La4N3 (space group R-3m, rhombohedral) | r²SCAN+rVV10 | magnetic moment: 0.1 Bohr magnetons per atom
Mg2YbWO6 (space group R3, rhombohedral) | SevenNet-0 (machine-learned potential) | bulk elastic modulus: 135 GPa